Computed values

DFT (PBEsol) gives a trigonal Pd-Ni compound PdNi(10-10) slab (space group P-3m1, trigonal) (4.6-Å-thick slab) a γ$_{surf}$ of 1.8 J m⁻². DFT (PBE) gives a L12 Co$_{3}$Ta(111) slab (space group Pm-3m, cubic) (4.2-Å-thick slab) a γ$_{surf}$ of 2.6 J m⁻². r2SCAN+rVV10 predicts that a tetragonal La$_{2}$SbTe(110) slab (space group P4/mmm, tetragonal) has a γ$_{surf}$ of 0.7 J m⁻². r2SCAN meta-GGA gives an orthorhombic barium rhodium boride Ba$_{3}$Rh$_{7}$B$_{6}$(111) slab (space group F222, orthorhombic) a γ$_{surf}$ of 1.1 J m⁻². EAM (force field) predicts that an orthorhombic Ti-W compound TiW(010) slab (space group Cmmm, orthorhombic) (6.8-Å-thick slab) has a γ$_{surf}$ of 1.9 J m⁻². DFT (PBE) predicts that the (110) surface of C15 LaOs2 (space group Fd-3m) has a γ$_{surf}$ of 1.5 J m⁻². DFT-LDA predicts that a hexagonal Hf-Ga compound HfGa(11-20) slab (space group P-6m2, hexagonal) (10.9-Å-thick slab) (remark: doubtful: it includes the strain energy of another functional's geometry) has a γ$_{surf}$ of 1.5 J m⁻². SevenNet-l3i5 (machine-learned potential) predicts that a C11b CuHf$_{2}$(110) slab (4.4-Å-thick slab) has a γ$_{surf}$ of 1.3 J m⁻². r2SCAN meta-GGA predicts that the (001) surface of ThUSi (space group P4/nmm) has a γ$_{surf}$ of 1.0 J m⁻². MACE-MPA-0 (machine-learned potential) predicts that the (010) surface of MnCoP (space group Pnma) (6.8 Å film) has a γ$_{surf}$ of 1.9 J m⁻². r2SCAN meta-GGA predicts that a tetragonal Na-Hf-Rh-Au compound NaHf$_{4}$Rh$_{3}$Au$_{2}$(001) slab (space group P4/mmm, tetragonal) (same orientation, cut at a different position) has a γ$_{surf}$ of 0.8 J m⁻². r2SCAN meta-GGA gives an orthorhombic zirconium titanium tungsten nitride ZrTiW$_{2}$N$_{2}$(010) slab (space group Amm2, orthorhombic) (3.5-Å-thick slab) (remark: doubtful: it includes the strain energy of another functional's geometry) a γ$_{surf}$ of 2.6 J m⁻². PET-OMat-S (machine-learned potential) gives an orthorhombic ytterbium(II) hydride(100) slab (space group Pnma, orthorhombic) (11.3-Å-thick slab) a γ$_{surf}$ of 0.4 J m⁻². MEAM (force field) gives the (11-20) surface of MgAl7 (space group R-3m) (5.8 Å film) a γ$_{surf}$ of 0.8 J m⁻². DFT (PBE) gives an orthorhombic tantalum(V) oxide(010) slab (space group Cmmm, orthorhombic) (19.7-Å-thick slab) a γ$_{surf}$ of 0.6 J m⁻². DFT (PBE) predicts that a hexagonal Nb-Rh compound NbRh$_{11}$(0001) slab (space group P-62m, hexagonal) has a γ$_{surf}$ of 1.9 J m⁻². r2SCAN meta-GGA gives a cubic magnesium platinum arsenide MgPtAs(111) slab (space group F-43m, cubic) a γ$_{surf}$ of 0.9 J m⁻². r2SCAN meta-GGA predicts that a rhombohedral Ba-La-Cu compound Ba$_{2}$La$_{2}$Cu$_{13}$(0001) slab (space group R-3m, rhombohedral) has a γ$_{surf}$ of 0.2 J m⁻². r2SCAN meta-GGA gives the (101) surface of Nd2AuSi3 (space group Imm2) a γ$_{surf}$ of 1.1 J m⁻². r2SCAN meta-GGA predicts that a tetragonal Er-Pt compound Er$_{5}$Pt$_{3}$(101) slab (space group I4/mcm, tetragonal) has a γ$_{surf}$ of 1.1 J m⁻². r2SCAN+rVV10 gives the (0001) surface of Mg2ZnI6 (space group P-31m) a γ$_{surf}$ of 0.1 J m⁻². r2SCAN meta-GGA gives a tetragonal Ca-Hf-Pt compound CaHf$_{2}$Pt$_{2}$(001) slab (space group I4/mmm, tetragonal) (same orientation, cut at a different position) a γ$_{surf}$ of 1.4 J m⁻². DFT-LDA predicts that an orthorhombic nickel monogermanide(100) slab (space group Pnma, orthorhombic) (10.5-Å-thick slab) has a γ$_{surf}$ of 2.2 J m⁻². MACE-MPA-0 (machine-learned potential) gives a rutile titania(100) slab (9.2-Å-thick slab) a γ$_{surf}$ of 0.6 J m⁻². In experiments on TiO2 (rutile, P42/mnm), the mean surface energy is 2.2 J/m² (calorimetry).